Simulation summary

Formula & Symmetry & System & Theory & Remark & Result \\
\hline
ordered Zr$_{0.5}$Ti$_{0.5}$CoIrZn & P$\bar{4}$m2, no. 115 & - & DFT-r2SCAN & - & energy above the convex hull 67 meV atom⁻¹; atomisation energy per atom 5.14 eV/atom; total DOS at the Fermi energy 0.28 per eV per atom; bare Sommerfeld coefficient 2.64 mJ/(mol K²); ρ 11.33 g/cm3; heat of formation with spin-orbit effects included -0.504 eV/atom \\
Nb7S12 & C2/m & - & r2SCAN+rVV10 & - & energy above the convex hull 18 meV atom⁻¹; atomisation energy per atom 5.74 eV/atom; total DOS at the Fermi energy 0.48 per eV per atom; bare Sommerfeld coefficient 21.7 mJ/(mol K²); ρ 4.80 g/cm3 \\
a-B$_{46}$Si$_{40}$C$_{14}$ (2.492 g/cm3) & - & - & r2SCAN+rVV10 & a learned potential made the glass & vibrational entropy S$_{vib}$ at 300 K 1.50 k_B per atom; zero point energy E$_{ZP}$ 94.7 meV atom⁻¹ \\
NiSn & P6$_{3}$/mmc, no. 194 & - & PBEsol+DMFT & - & Sommerfeld constant 2.958 mJ/(mol K²) \\
Fe3Rh4In & P4/mmm & - & DFT-r2SCAN & - & energy above the convex hull 18 meV atom⁻¹; atomisation energy per atom 5.06 eV/atom; total DOS at the Fermi energy 0.63 per eV per atom; bare Sommerfeld coefficient 11.92 mJ/(mol K²); ρ 10.14 g/cm3 \\
La$_{2}$NiCuSi$_{4}$ & Amm2, no. 38 & +2.4% (001) biaxial strain & PBEsol+DMFT & - & Sommerfeld constant 5.312 mJ/(mol K²) \\
K$_{6}$SnBr$_{8}$ & R$\bar{3}$, no. 148 & - & r2SCAN+rVV10 & - & C$_{v}$(50 K) 222 J/(mol K); C$_{v}$(100 K) 322 J/(mol K); C$_{v}$(200 K) 360 J/(mol K); C$_{v}$(298 K) 368 J/(mol K); C$_{v}$(600 K) 372 J/(mol K); C$_{v}$(1000 K) 374 J/(mol K) \\
La3Mn2Ge7 & Cmmm & - & DFT-r2SCAN & - & energy above the convex hull 91 meV atom⁻¹; atomisation energy per atom 4.35 eV/atom; total DOS at the Fermi energy 0.60 per eV per atom; bare Sommerfeld coefficient 16.9 mJ/(mol K²); ρ 6.69 g/cm3 \\
Ca$_{2}$LaAlO & P4/mmm, no. 123 & - & DFT-r2SCAN & - & energy above the convex hull 37 meV atom⁻¹; atomisation energy per atom 4.35 eV/atom; total DOS at the Fermi energy 0.15 per eV per atom; bare Sommerfeld coefficient 1.80 mJ/(mol K²); ρ 3.69 g/cm3 \\
NiTe$_{5}$ & Cmmm, no. 65 & - & r2SCAN+rVV10 & - & energy above the convex hull 118 meV atom⁻¹; atomisation energy per atom 2.91 eV/atom; total DOS at the Fermi energy 0.38 per eV per atom; bare Sommerfeld coefficient 5.34 mJ/(mol K²); ρ 6.57 g/cm3; heat of formation with spin-orbit effects included 0.000 eV/atom \\
Sr$_{2}$Pt$_{3}$Al$_{5}$ & Ibam, no. 72 & - & DFT-r2SCAN & - & energy above the convex hull 59 meV atom⁻¹; atomisation energy per atom 4.76 eV/atom; total DOS at the Fermi energy 0.38 per eV per atom; bare Sommerfeld coefficient 9.0 mJ/(mol K²); ρ 7.50 g/cm3; heat of formation with spin-orbit effects included -0.887 eV/atom \\
CsWCl$_{6}$ (cesium hexachlorotungstate(V)) & C2/c, no. 15 & - & r2SCAN+U+rVV10 & - & vibrational entropy S$_{vib}$ at T = 50 K 57.6 J/(mol K); vibrational entropy S$_{vib}$ at T = 100 K 130.4 J/(mol K); vibrational entropy S$_{vib}$ at T = 200 K 237.6 J/(mol K); vibrational entropy S$_{vib}$ at T = 298 K 309.6 J/(mol K); vibrational entropy S$_{vib}$ at T = 600 K 444.8 J/(mol K); vibrational entropy S$_{vib}$ at T = 1000 K 545.6 J/(mol K) \\
Hf6CO & C2/m & - & DFT-r2SCAN & - & energy above the convex hull 97 meV atom⁻¹; atomisation energy per atom 7.02 eV/atom; total DOS at the Fermi energy 0.52 per eV per atom; bare Sommerfeld coefficient 9.76 mJ/(mol K²); ρ 12.91 g/cm3; heat of formation with spin-orbit effects included -0.938 eV/atom \\
Hf3RhIrCuAl3 & P-6 & - & DFT-r2SCAN & - & energy above the convex hull 8 meV atom⁻¹; atomisation energy per atom 5.94 eV/atom; total DOS at the Fermi energy 0.24 per eV per atom; bare Sommerfeld coefficient 5.04 mJ/(mol K²); ρ 10.82 g/cm3; heat of formation with spin-orbit effects included -0.795 eV/atom \\
K$_{5}$AgBi$_{2}$ & R$\bar{3}$m, no. 166 & - & r2SCAN+rVV10 & - & vibrational entropy S$_{vib}$ at T = 50 K 98.4 J/(mol K); vibrational entropy S$_{vib}$ at T = 100 K 204.8 J/(mol K); vibrational entropy S$_{vib}$ at T = 200 K 333.6 J/(mol K); vibrational entropy S$_{vib}$ at T = 298 K 411.2 J/(mol K); vibrational entropy S$_{vib}$ at T = 600 K 549.6 J/(mol K); vibrational entropy S$_{vib}$ at T = 1000 K 651.2 J/(mol K) \\
Ni$_{5}$Ga$_{2}$Ge & I4/mmm, no. 139 & - & DFT-r2SCAN & - & energy above the convex hull 67 meV atom⁻¹; atomisation energy per atom 4.37 eV/atom; total DOS at the Fermi energy 0.42 per eV per atom; bare Sommerfeld coefficient 7.92 mJ/(mol K²); ρ 9.12 g/cm3 \\